{"formula": "NbReS4", "sg": "P-6m2", "xc": "rev-vdW-DF2", "unit cell volume (Z = 1) [Å³]": 110.2}
{"formula": "Ti2NbW3Al10", "sg": "P4mm", "xc": "PET-OMAD-S (machine-learned potential)", "unit cell volume (Z = 1) [Å³]": 243.9, "volume per atom [Å³]": 15.24}
{"formula": "Ca3As2P", "sg": "P-62m", "xc": "DFT-r2SCAN", "unit cell volume [Å³]": 306.5, "number of formula units Z": 2}
{"formula": "ordered In0.75Al0.25Sb", "sg": "P2/m", "xc": "DFT-r2SCAN", "unit cell volume [Å³]": 217.0, "number of atoms in the cell": 8, "volume per atom [Å³]": 27.12}
{"formula": "Ba3V2O8", "sg": "R-3m", "xc": "DFT-r2SCAN", "unit cell volume (hexagonal axes) [Å³]": 619.7, "number of formula units Z": 3}
{"formula": "Ir2HgGa", "sg": "Fm-3m", "xc": "DFT-PBEsol", "unit cell volume [Å³]": 246.0, "number of formula units Z": 4}
{"formula": "MgRhSn2", "sg": "P42/mnm", "xc": "DFT-r2SCAN", "unit cell volume [Å³]": 357.9, "number of atoms in the cell": 16}
{"formula": "TaNbCo4", "sg": "P-3m1", "xc": "DFT-r2SCAN", "unit cell volume [Å³]": 155.7, "number of formula units Z": 2}
{"formula": "Hf2FeN", "sg": "P63/mmc", "xc": "DFT-HSE06", "remark": "doubtful", "unit cell volume (8 atoms) [Å³]": 120.1, "volume per atom [Å³]": 15.01}
{"formula": "ordered CdSe0.8Te0.2", "sg": "I4/m", "xc": "optB88-vdW", "unit cell volume [Å³]": 503.0, "number of atoms in the cell": 20}
{"formula": "WTiC2", "sg": "P31m", "xc": "DFT-r2SCAN", "unit cell volume [Å³]": 135.0, "number of formula units Z": 3}
{"formula": "KAlS2", "sg": "I-4m2", "xc": "DFT-PBEsol", "unit cell volume [Å³]": 177.8, "number of formula units Z": 2, "volume per atom [Å³]": 22.22}
{"formula": "BaY2S4", "sg": "P-4m2", "xc": "r²SCAN+rVV10", "unit cell volume [Å³]": 165.5, "number of atoms in the cell": 7, "volume per atom [Å³]": 23.64}
{"formula": "Ca2TiNbO6", "sg": "Pmm2", "xc": "DFT-PBEsol", "unit cell volume [Å³]": 121.4, "number of formula units Z": 1}
{"formula": "Ba7Ti20IrO36", "sg": "P1", "xc": "r²SCAN+U", "unit cell volume [Å³]": 799.4, "number of atoms in the cell": 64}
{"formula": "ordered ZnS0.6Se0.2Te0.2", "sg": "Imm2", "xc": "WC", "unit cell volume [Å³]": 425.1, "number of atoms in the cell": 20, "volume per atom [Å³]": 21.26}
{"formula": "MgAl2(AsO4)2(OH)2·8H2O", "sg": "P-1", "xc": "DFT-r2SCAN", "unit cell volume (Z = 1) [Å³]": 348.5}
{"formula": "Sn2MnTe4", "sg": "C2/m", "xc": "HISS", "remark": "doubtful: it relaxed to a cell whose proportions differ from the given one's by over 8%", "unit cell volume [Å³]": 435.7, "number of atoms in the cell": 14}
{"formula": "ThOsGe3", "sg": "I4mm", "xc": "DFT-r2SCAN", "unit cell volume [Å³]": 197.0, "number of formula units Z": 2}
{"formula": "CaIn2O4", "sg": "P21/m", "xc": "DFT-PBEsol", "unit cell volume [Å³]": 197.4, "number of formula units Z": 2}
{"formula": "ordered ZnSe0.8Te0.2", "sg": "R3m", "xc": "DFT (LDA)", "unit cell volume (hexagonal axes, 30 atoms) [Å³]": 682.3, "volume per atom [Å³]": 22.74}
{"formula": "Heusler Ni2MnSn", "sg": "Fm-3m", "xc": "DFT-r2SCAN", "unit cell volume [Å³]": 218.1, "number of formula units Z": 4}
{"formula": "MgZnO2", "sg": "I41/amd", "xc": "DFT-PBEsol", "unit cell volume [Å³]": 152.5, "number of atoms in the cell": 16, "volume per atom [Å³]": 9.531}
{"formula": "Y2S3", "sg": "C2/c", "xc": "DFT-r2SCAN", "unit cell volume (Z = 4) [Å³]": 517.4, "volume per atom [Å³]": 25.87}
{"formula": "La2NiZn", "sg": "Amm2", "xc": "DFT-r2SCAN", "unit cell volume [Å³]": 204.6, "number of formula units Z": 2, "volume per atom [Å³]": 25.57}
{"formula": "InBiTe", "sg": "P3m1", "xc": "PET-OMAD-S (machine-learned potential)", "unit cell volume [Å³]": 367.1, "number of atoms in the cell": 12}
{"formula": "Ta2PdSb3", "sg": "P-4m2", "xc": "DFT-HSE06", "unit cell volume [Å³]": 120.5, "number of atoms in the cell": 6}
{"formula": "Zn2GeSe4", "sg": "I-42d", "xc": "PET-OMAD-S (machine-learned potential)", "unit cell volume [Å³]": 648.4, "number of formula units Z": 4, "volume per atom [Å³]": 23.16}
{"formula": "Sm2RhSi2", "sg": "C2/m", "xc": "DFT-r2SCAN", "unit cell volume (Z = 4) [Å³]": 413.6}
{"formula": "MoCo", "sg": "Pmma", "xc": "DFT-HSE06", "unit cell volume [Å³]": 49.62, "number of formula units Z": 2}
{"formula": "YAlN2", "sg": "I41/amd", "xc": "DFT-PBE", "unit cell volume (Z = 4) [Å³]": 192.9}
{"formula": "Au2PbPSb", "sg": "Amm2", "xc": "DFT-PBEsol", "unit cell volume (20 atoms) [Å³]": 504.1}